Calculations on orthorhombic Cu2CdSiTe4 in #42 with r2SCAN yield a volume of the unit cell of 896.4 Å³ and a number of formula units Z of 4.
Calculations on Rb2MgCdAs2 in P-4m2 with PBEsol+D3(BJ) yield a volume of the unit cell (6 atoms) of 160.2 Å³.